Q: What does PBEsol give for Hf2Pd [I4/mmm]?
A: The lowest optical phonon at the zone centre (negative if imaginary) is 116.0 cm⁻¹.